First-principles data

r²SCAN run on CaMnO3 (calcium manganese oxide) (R-3, rhombohedral) finished: net moment per formula unit = 0.00 μB
GGA-PBEsol run on cubic SbTi3 finished: net moment per formula unit = 0.00 μB
optB86b-vdW run on SnO (Pca21) finished: net moment per formula unit = 0.00 μB
r²SCAN run on Li2MgGe (lithium magnesium germanide) (F-43m, cubic) finished: net moment per formula unit = 0.00 μB
r2SCAN+D4 run on (C2H6O)2(Br2) (C2/m) finished: net moment per formula unit = 0.00 μB
HSE06+D3 run on CuCdGaS3 (copper cadmium gallium sulfide) (Cm, monoclinic) finished: net moment per formula unit = 0.00 μB
GGA-PBE run on HfSbNS (P-1) finished: net moment per formula unit = 0.00 μB
r2SCAN+U run on NiVCl6 (nickel vanadium chloride) (R-3, rhombohedral) finished: net moment per formula unit = 0.00 μB